Q: What does r2SCAN meta-GGA give for Y2CH2 (#164)?
A: The transmittance of daylight through a film 10 nm thick is 52 %, the plasmonic quality −ε1/ε2 at 633 nm is 0.00, the reflectance at 633 nm is 34 % and the contrast of the reflectance between polarisations at 633 nm is 0 points.